Sr₃MgGe₂O₈ (space group P3̄m1)
functional: r²SCAN
energy above the ground-state hull: 19 meV atom⁻¹
cohesive energy: 5.37 eV per atom
volumetric mass density: 4.91 g/cm3

Tl₃ThSb₃Se₈ (space group R3̄m)
functional: r2SCAN+rVV10
energy above the ground-state hull: 33 meV atom⁻¹
cohesive energy: 3.58 eV per atom
volumetric mass density: 6.76 g/cm3
formation enthalpy with spin-orbit coupling: -0.654 eV per atom

K2SnCl2F4 (space group I4/mmm)
functional: r²SCAN
energy above the ground-state hull: 0.0 meV atom⁻¹
cohesive energy: 3.81 eV per atom
volumetric mass density: 2.73 g/cm3
formation enthalpy with spin-orbit coupling: -2.572 eV per atom

K₃Tl₂AgBr₆ (space group C2/m)
functional: r2SCAN+rVV10
energy above the ground-state hull: 48 meV atom⁻¹
cohesive energy: 2.97 eV per atom
volumetric mass density: 4.65 g/cm3
formation enthalpy with spin-orbit coupling: -1.308 eV per atom

C4H5ON2I (space group P-1)
functional: r2SCAN+rVV10
energy above the ground-state hull: 380 meV atom⁻¹
cohesive energy: 4.41 eV per atom
volumetric mass density: 2.46 g/cm3
formation enthalpy with spin-orbit coupling: -0.068 eV per atom

GaNb4Te4Se4 (space group F-43m)
functional: r2SCAN+rVV10
energy above the ground-state hull: 0.0 meV atom⁻¹
cohesive energy: 4.71 eV per atom
volumetric mass density: 6.40 g/cm3
formation enthalpy with spin-orbit coupling: -0.789 eV per atom

Rb₂TiP₂ (space group Ibam)
functional: r2SCAN+rVV10
energy above the ground-state hull: 0.0 meV atom⁻¹
cohesive energy: 3.54 eV per atom
volumetric mass density: 2.98 g/cm3

AuInF₆ (space group P4₁2₁2)
functional: r²SCAN
energy above the ground-state hull: 0.0 meV atom⁻¹
cohesive energy: 3.37 eV per atom
volumetric mass density: 6.46 g/cm3
formation enthalpy with spin-orbit coupling: -1.997 eV per atom

Sr4GeN4 (space group C2/c)
functional: r²SCAN
energy above the ground-state hull: 24 meV atom⁻¹
cohesive energy: 4.12 eV per atom
volumetric mass density: 4.87 g/cm3

CsNaV₂O₆ (space group C2/c)
functional: r²SCAN
energy above the ground-state hull: 56 meV atom⁻¹
cohesive energy: 5.29 eV per atom
volumetric mass density: 3.15 g/cm3

CuCo5O8 (space group R-3m)
functional: r2SCAN+U
remark: One compound that might be among its lowest competing phases, Cu5Co19O32 (structure by analogy, space group R3m, with 56 atoms in its primitive cell), went uncalculated, so the energy above the hull may be too low
energy above the ground-state hull: 8 meV atom⁻¹

monoclinic Rb₂KYF₆
functional: r²SCAN
energy above the ground-state hull: 5 meV atom⁻¹
cohesive energy: 4.75 eV per atom
volumetric mass density: 3.47 g/cm3